DFT results

| crystal | symmetry | functional | computed least direct gap [eV] | computed band gap with spin-orbit coupling [eV] | density [g/cm³] | energy above competing phases [meV/atom] | expt. |
|---|---|---|---|---|---|---|---|
| hexagonal tungsten oxide WO$_3$ | No. 185 | HSEsol | 3.31 | 3.18 | 6.53 | 7 | WO3 (P21/c): smallest direct gap 3.5 eV (direct optical gap, photoelectrochemical); WO3 (monoclinic, P21/c): density 7.2 g/cm³; WO3 (phase not stated): band gap 2.6 eV (direct) |